| crystal | symmetry | method | remark | result |
|---|---|---|---|---|
| SrAl3Ga | Cccm | PET-OMat-S (machine-learned potential) | - | conventional cell volume (20 atoms) 445.9 Å³ |
| orthorhombic PdAu₆Al | Fmmm, No. 69 | PET-OMAD-S (machine-learned potential) | - | conventional cell volume (32 atoms) 520.3 Å³ |
| orthorhombic ordered In₀.₂₅Al₀.₇₅P₀.₅As₀.₅ | Pmm2, No. 25 | GFN1-xTB (tight binding) | - | conventional cell volume (8 atoms) 181.4 Å³ |
| orthorhombic Fe₃Co₃Ni₂ | Fmmm, No. 69 | DFT-PBEsol | - | conventional cell volume (Z = 4) 342.6 Å³; volume per atom 10.71 Å³ |
| ThRu2SiC | Cmcm | DFT-r2SCAN | - | conventional cell volume (Z = 4) 316.0 Å³ |
| GeSnO2 | P4mm | rev-vdW-DF2 | - | conventional cell volume 64.04 Å³; number of formula units Z 1 |
| NaAl2P | P6222 | PET-OMat-S (machine-learned potential) | doubtful: it relaxed to a cell whose proportions differ from the given one's by over 8% | conventional cell volume 255.1 Å³; number of formula units Z 3 |
| tetragonal Y₄Rh₃Pd | P4/mmm, No. 123 | PET-OMat-S (machine-learned potential) | - | conventional cell volume (Z = 1) 164.6 Å³ |
| Al5Sn3 | P4/mmm | DFT-r2SCAN | - | conventional cell volume 163.2 Å³; number of atoms in the cell 8; volume per atom 20.40 Å³ |
| orthorhombic CdI | Pnnm, No. 58 | r²SCAN+rVV10 | - | conventional cell volume (Z = 4) 277.3 Å³ |
| monoclinic Ca₂LaNbO₆ | C2/m, No. 12 | DFT-r2SCAN | - | conventional cell volume (Z = 2) 285.7 Å³; volume per atom 14.29 Å³ |
| β-MgH₂ | Pa3̄, No. 205 | HSEsol | - | conventional cell volume (Z = 4) 108.2 Å³ |
| Li2AuBi | Cmcm | DFT-PBE | - | conventional cell volume 341.9 Å³; number of atoms in the cell 16 |
| BaAl2Te4 | Cccm | DFT-r2SCAN | - | conventional cell volume 1015 Å³; number of atoms in the cell 28; volume per atom 36.24 Å³ |
| Nb2VIr | Ama2 | DFT-PBEsol | - | conventional cell volume 249.7 Å³; number of atoms in the cell 16 |
| monoclinic Ag₂In₂Sb | Cm, No. 8 | DFT-PBEsol | - | conventional cell volume (Z = 2) 218.4 Å³; volume per atom 21.84 Å³ |